Simulation summary

| formula | symmetry | case | functional | remark | result |
|---|---|---|---|---|---|
| TlTbS2 | R-3m | - | r²SCAN+rVV10 | 4f levels left out | calculated least direct gap 2.75 eV; calculated band gap with spin-orbit coupling 1.67 eV; calculated least direct gap with spin-orbit coupling 2.70 eV |
| InAl2F9 | P321 | at 300 K | r2SCAN meta-GGA | - | frequency below which heat is carried in 100 nm grains (50%) 82 cm-1; frequency below which heat is carried in 100 nm grains (90%) 360 cm-1 |
| Mn3Ir4Al | Pmmm | - | r2SCAN meta-GGA | metallic, and in good metals electrons carry most of the heat | bulk over shear modulus 1.95; longitudinal sound speed 5.24 km/s; transverse sound speed 2.89 km/s; mean sound speed 3.22 km/s; Debye temperature 400 K; minimum lattice thermal conductivity 1.1 W/(m K) |
| CaO2 | I4/mmm | - | r2SCAN meta-GGA | - | strain at the best match to Ge(001) that keeps its symmetry 13.2 %; smallest cell that fits Ge(001) within 2% 113 Å²; strain at the best simple match to Ge(001) that keeps its symmetry 13.2 %; strain at the best simple match to Ge(001) 13.2 % |
| NdCoSb2 | P4/nmm | (100) facet, 4.3 Å thick | mTASK | - | density of states within about 0.2 eV of the Fermi level 0.864 states/eV per atom; spin polarisation near the Fermi level 64.48 %; largest spin moment on one atom 3.112 μB |
| Y3Ge5/Ga2AsSb(001) contact | - | - | r2SCAN meta-GGA | - | interface energy -0.06 J/m² |
| SrNi | P63/mmc | in the BaNi lattice | SevenNet-0 (machine-learned potential) | without LO-TO splitting | highest zone-center phonon 112 cm-1 |
| Ti2InN | R3m | - | r2SCAN meta-GGA | - | resistivity times mean free path, ρλ (in the basal plane) 14.86 10⁻¹⁶ Ω m²; resistivity times mean free path, ρλ (along c) 19.72 10⁻¹⁶ Ω m² |
| Li3Tb2ErSe6 | C2/m | - | r2SCAN meta-GGA | 4f levels left out | energy above hull 0.0 meV/atom; density 5.87 g/cm³ |
| Te4O9 | R-3 | missing Te atom, crystallographic site 18f, atomic coordinates (0.02, 0.28, 0.58) | DD-RSH-CAM | further charges may be stable | transition level above valence band (0/-2) 2.67 eV; transition level below conduction band (0/-2) 1.78 eV; transition level above valence band (-2/-4) 2.84 eV; transition level below conduction band (-2/-4) 1.61 eV |
| PdSO3 | P21/m | - | HSE06 hybrid DFT | - | calculated least direct gap 3.51 eV; calculated band gap with spin-orbit coupling 3.24 eV |
| Li3AlN2 | Ia-3 | Li vacancy, in the growth that favours it most | r²SCAN with HSE06 band edges | further charges may be stable | formation energy with Fermi level at valence band top (charge 0) 2.03 eV; formation energy with Fermi level at valence band top (charge -1) 2.95 eV |
| Ga5P3Se2S | Pmm2 | T = 300 K | r2SCAN meta-GGA | - | median speed (heat carriers along the best direction) 1.9 km/s; median lifetime (heat carriers along the best direction) 61 ps |
| CoPd9Cu2 | P4/mmm | - | r2SCAN meta-GGA | - | magnetisation 0.29 T; spin polarisation at Fermi level -26 % |
| FePd4Cu3 | P4/mmm | - | r2SCAN meta-GGA | - | interband ε2 (3 eV) 11; interband ε2 (5 eV) 5.3 |
| ScMg2Pd2Zn2 | C2/m | - | r2SCAN meta-GGA | - | width of hyperbolic range 0.00 eV; mean interband ε2 from 800 to 2500 nm 25 |
| double perovskite CaMnTi2O6 | P42mc | - | r²SCAN+U | - | nearest neighbours (Ti–O) 1.87 Å; nearest neighbours (Mn–O) 2.09 Å; nearest neighbours (Ca–O) 2.33 Å |
| AlInGa3P5 | Cm | - | r²SCAN+D3(BJ) | doubtful: it includes the strain energy of another functional's geometry | formation energy -0.51 eV/atom |
| SrZrO3/Ba0.5Sr0.5ZrO3 interface, (001) orientation, at the in-plane lattice constant of PbZrO3 | - | - | a dielectric-dependent hybrid with spin–orbit coupling | this method failed a lab check: barrier for electrons | electron barrier from the first layer into the second -0.335 eV |
| NbMoB3 | Cmcm | - | r2SCAN meta-GGA | metallic, and in good metals electrons carry most of the heat | bulk over shear modulus 1.41; longitudinal sound speed 8.85 km/s; transverse sound speed 5.34 km/s; mean sound speed 5.91 km/s; Debye temperature 826 K; minimum lattice thermal conductivity 2.4 W/(m K) |
| NiFeCr4S8 | F-43m | - | r2SCAN meta-GGA | - | mean Bader charge (Ni) 0.69 e; mean Bader charge (Fe) 1.20 e; mean Bader charge (Cr) 1.40 e; mean Bader charge (S) -0.93 e |
| AgPt2S4 | P2/m | - | r2SCAN meta-GGA | - | bulk over shear modulus 2.84; longitudinal sound speed 4.20 km/s; transverse sound speed 2.05 km/s; mean sound speed 2.31 km/s; Debye temperature 255 K; minimum lattice thermal conductivity 0.64 W/(m K) |
| AgIn | P-6m2 | - | r2SCAN meta-GGA | - | absorption of a small sphere in water (400 to 700 nm) 7.7 μm²/μm³; absorption of a small sphere in water (700 to 1350 nm) 2.1 μm²/μm³ |
| Na2ThGeSe4 | P2/m | - | r²SCAN+rVV10 shifted to the HSE06 gap | - | refractive index at 589 nm (nearly perpendicular to the ab plane) 2.74; refractive index at 589 nm (along b) 3.16; refractive index at 589 nm (at 4° from a) 3.21 |